Computed values

BaIrRhO6 (P312), -0.5% uniaxial strain along [0001]; DFT-r2SCAN; DOS near EF (about ±0.2 eV): 0.463 states/eV per atom; total energy per atom referenced to zero strain: 0.096 meV atom⁻¹; uniaxial normal stress (compression negative): -0.382 GPa
Ni5PbAs (P4/mmm, No. 123); OFR2; DOS near EF (about ±0.2 eV): 0.662 states/eV per atom
Mn2Fe5Al (I4/mmm, No. 139); HSE12 (remark: doubtful: it relaxed to a cell whose proportions differ from the given one's by over 8%); DOS near EF (about ±0.2 eV): 0.300 states/eV per atom; spin polarization near the Fermi level: -21.11 %; maximum atom-resolved spin moment: 4.152 μ_B
V2Ru (P-3m1); r2SCAN-L; DOS near EF (about ±0.2 eV): 0.569 states/eV per atom
InAl2N2As (P3m1, No. 156); MS1; DOS near EF (about ±0.2 eV): 0.099 states/eV per atom
AgIn (Cmcm, No. 63); DFT (LDA); DOS near EF (about ±0.2 eV): 0.324 states/eV per atom
Mo3Pd (Pm-3n), on the lattice of Nb3Pd; HSE12s+SOC; DOS near EF (about ±0.2 eV): 0.917 states/eV per atom
Ti5Al (P-62m); DFT-HSE06; DOS near EF (about ±0.2 eV): 0.482 states/eV per atom
Ta2SiGe (Pmc21, No. 26); vdW-DF3-opt2; DOS near EF (about ±0.2 eV): 0.729 states/eV per atom
Nb2MoRu (Fm-3m); DFT-PBEsol; DOS near EF (about ±0.2 eV): 0.540 states/eV per atom; Fermi-surface average of vF: 3.588 10⁵ m/s; intraband plasma frequency ωp (isotropic average): 4.739 eV; bulk resistivity × MFP, directional mean: 13.24 10⁻¹⁶ Ω m²
In2Se (P-3m1, No. 164); N12-SX; DOS near EF (about ±0.2 eV): 0.249 states/eV per atom
Nb5W4Co (P4/mmm, No. 123), under biaxial strain of +3% in the (100) plane, other dimensions fixed; r2SCAN+SOC (remark: not the ground state; doubtful); DOS near EF (about ±0.2 eV): 0.732 states/eV per atom